Calculated properties

crystal; symmetry; functional; result
orthorhombic Ba3Pt; Cmcm; r2SCAN+rVV10; "hull distance 63 meV per atom; atomization energy per atom 3.67 eV atom⁻¹; total density of states (TDOS) at EF 0.61 per eV per atom; γ_band 5.80 mJ/(mol K²); density 5.80 g/cm^3; formation energy E_f calculated with spin–orbit coupling (SOC) -0.445 eV atom⁻¹"
monoclinic MnFe2InC; C2/m; r2SCAN; "hull distance 68 meV per atom; atomization energy per atom 4.48 eV atom⁻¹; total density of states (TDOS) at EF 0.38 per eV per atom; γ_band 4.50 mJ/(mol K²); density 7.70 g/cm^3"
orthorhombic Ti3NbIn; Cmcm; r2SCAN; "hull distance 57 meV per atom; atomization energy per atom 4.68 eV atom⁻¹; total density of states (TDOS) at EF 0.90 per eV per atom; γ_band 10.60 mJ/(mol K²); density 6.35 g/cm^3"
tetragonal Ba3Co4Si16; I4/mmm; r2SCAN; "hull distance 215 meV per atom; atomization energy per atom 4.51 eV atom⁻¹; total density of states (TDOS) at EF 0.57 per eV per atom; γ_band 31.1 mJ/(mol K²); density 4.61 g/cm^3"
monoclinic Sc8Fe2Ga; C2/m; r2SCAN; "hull distance 146 meV per atom; atomization energy per atom 4.08 eV atom⁻¹; total density of states (TDOS) at EF 0.57 per eV per atom; γ_band 14.9 mJ/(mol K²); density 3.86 g/cm^3"
SrRhZn; Pnma; r2SCAN; "hull distance 61 meV per atom; atomization energy per atom 3.26 eV atom⁻¹; total density of states (TDOS) at EF 0.43 per eV per atom; γ_band 3.03 mJ/(mol K²); density 6.73 g/cm^3"
orthorhombic YIrIn4; Pmma; r2SCAN; "hull distance 72 meV per atom; atomization energy per atom 3.93 eV atom⁻¹; total density of states (TDOS) at EF 0.31 per eV per atom; γ_band 4.38 mJ/(mol K²); density 9.06 g/cm^3; formation energy E_f calculated with spin–orbit coupling (SOC) -0.449 eV atom⁻¹"
tetragonal CaTiIr2Ga; I-4m2; r2SCAN; "hull distance 52 meV per atom; atomization energy per atom 5.52 eV atom⁻¹; total density of states (TDOS) at EF 0.50 per eV per atom; γ_band 5.95 mJ/(mol K²); density 9.68 g/cm^3; formation energy E_f calculated with spin–orbit coupling (SOC) -0.739 eV atom⁻¹"
tetragonal BaSr2AsN; P4/mmm; r2SCAN+rVV10; "hull distance 70 meV per atom; atomization energy per atom 3.84 eV atom⁻¹; total density of states (TDOS) at EF 0.01 per eV per atom; γ_band 0.10 mJ/(mol K²); density 4.79 g/cm^3"
LaRhSi; P213; r2SCAN; "hull distance 0.0 meV per atom; atomization energy per atom 5.73 eV atom⁻¹; total density of states (TDOS) at EF 0.31 per eV per atom; γ_band 2.16 mJ/(mol K²); density 6.86 g/cm^3"
hexagonal DyPdIn; P-62m; r2SCAN; "hull distance 0.0 meV per atom; total density of states (TDOS) at EF 0.79 per eV per atom; γ_band 5.58 mJ/(mol K²); density 9.85 g/cm^3"
orthorhombic Nb6VW5; Immm; r2SCAN; "hull distance 34 meV per atom; atomization energy per atom 6.95 eV atom⁻¹; total density of states (TDOS) at EF 0.69 per eV per atom; γ_band 19.6 mJ/(mol K²); density 12.62 g/cm^3; formation energy E_f calculated with spin–orbit coupling (SOC) -0.013 eV atom⁻¹"
tetragonal HoRh2Si2; I4/mmm; r2SCAN; "hull distance 0.0 meV per atom; total density of states (TDOS) at EF 0.42 per eV per atom; γ_band 5.00 mJ/(mol K²); density 8.82 g/cm^3"
orthorhombic Sc3Hf2In3; Immm; r2SCAN; "hull distance 62 meV per atom; atomization energy per atom 4.36 eV atom⁻¹; total density of states (TDOS) at EF 0.62 per eV per atom; γ_band 11.60 mJ/(mol K²); density 7.75 g/cm^3; formation energy E_f calculated with spin–orbit coupling (SOC) -0.359 eV atom⁻¹"
rhombohedral K4Pa3PuTe8; R-3m; r2SCAN+rVV10; "hull distance 5 meV per atom; atomization energy per atom 4.24 eV atom⁻¹; total density of states (TDOS) at EF 0.50 per eV per atom; γ_band 18.9 mJ/(mol K²); density 6.13 g/cm^3; formation energy E_f calculated with spin–orbit coupling (SOC) -1.218 eV atom⁻¹"
trigonal Sr3Rh2Pd2As4; P-3m1; r2SCAN; "hull distance 44 meV per atom; atomization energy per atom 4.22 eV atom⁻¹; total density of states (TDOS) at EF 0.44 per eV per atom; γ_band 11.4 mJ/(mol K²); density 6.60 g/cm^3"